Computed values

[r2SCAN+rVV10] TiNb2Te4Se2 (R3m): density of states at the Fermi energy including spin-orbit interaction = 0.47 per eV per atom
[DFT (r2SCAN)] ordered Ta₀.₅Nb₀.₅Pd₃ (Pmm2, No. 25): density of states at the Fermi energy including spin-orbit interaction = 0.51 per eV per atom
[r2SCAN+rVV10] Er6MnTe2 (P-62m) (remark: 4f levels left out): density of states at the Fermi energy including spin-orbit interaction = 0.61 per eV per atom
[DFT (r2SCAN)] TaRuRhPt (Pmmm, No. 47): density of states at the Fermi energy including spin-orbit interaction = 0.43 per eV per atom, cohesive energy Ec including the spin-orbit interaction = 6.62 eV per atom
[r2SCAN+rVV10] Ba3La3YTe8 (R-3m): density of states at the Fermi energy including spin-orbit interaction = 0.36 per eV per atom
[DFT (r2SCAN)] ordered LaPtSb₀.₅P₀.₅ (P3m1, No. 156): density of states at the Fermi energy including spin-orbit interaction = 0.34 per eV per atom
[DFT (r2SCAN)] TaCuGa2 (P4/mmm): density of states at the Fermi energy including spin-orbit interaction = 0.20 per eV per atom
[r2SCAN+rVV10] CH₄I (Ama2, No. 40): density of states at the Fermi energy including spin-orbit interaction = 0.10 per eV per atom
[DFT (r2SCAN)] V6CrPt (Amm2): density of states at the Fermi energy including spin-orbit interaction = 0.71 per eV per atom, cohesive energy Ec including the spin-orbit interaction = 4.76 eV per atom
[DFT (r2SCAN)] Cu₄Au₃Al (P4/mmm, No. 123): density of states at the Fermi energy including spin-orbit interaction = 0.28 per eV per atom
[r2SCAN+rVV10] CuZr4Te8 (F-43m): density of states at the Fermi energy including spin-orbit interaction = 0.38 per eV per atom
[DFT (r2SCAN)] Ba₂Ag₃In₄Sn (P4̄m2, No. 115): density of states at the Fermi energy including spin-orbit interaction = 0.46 per eV per atom
[DFT (r2SCAN)] Pd4AgBi (C2/m): density of states at the Fermi energy including spin-orbit interaction = 0.44 per eV per atom
[DFT (r2SCAN)] YbTcO3 (R3c): density of states at the Fermi energy including spin-orbit interaction = 0.43 per eV per atom
[r2SCAN+rVV10] TaNi2TeSe2 (P21/m): density of states at the Fermi energy including spin-orbit interaction = 0.44 per eV per atom
[DFT (r2SCAN)] Sc₃Te (P2₁/m, No. 11): density of states at the Fermi energy including spin-orbit interaction = 0.55 per eV per atom
[DFT (r2SCAN)] Sc₂NiSn₂ (C2/m, No. 12): density of states at the Fermi energy including spin-orbit interaction = 0.77 per eV per atom
[DFT (r2SCAN)] ZrAu₄Al₂ (Pnma, No. 62): density of states at the Fermi energy including spin-orbit interaction = 0.36 per eV per atom
[DFT (r2SCAN)] Ta₄Nb₂C₅ (C2/m, No. 12): density of states at the Fermi energy including spin-orbit interaction = 0.33 per eV per atom, cohesive energy Ec including the spin-orbit interaction = 8.05 eV per atom
[DFT (r2SCAN)] Y₂Pt₃ (C2/m, No. 12): density of states at the Fermi energy including spin-orbit interaction = 0.53 per eV per atom, cohesive energy Ec including the spin-orbit interaction = 5.95 eV per atom
[DFT (r2SCAN)] NbNiSb (Pnma): density of states at the Fermi energy including spin-orbit interaction = 0.11 per eV per atom
[DFT (r2SCAN)] K₃BaAc₂O₆ (C2/m, No. 12): density of states at the Fermi energy including spin-orbit interaction = 0.53 per eV per atom
[DFT (r2SCAN)] Sc₄MgRhIr₂ (R3̄m, No. 166): density of states at the Fermi energy including spin-orbit interaction = 0.31 per eV per atom, cohesive energy Ec including the spin-orbit interaction = 5.36 eV per atom
[DFT (r2SCAN)] W₅Mo (C2/m, No. 12): density of states at the Fermi energy including spin-orbit interaction = 0.36 per eV per atom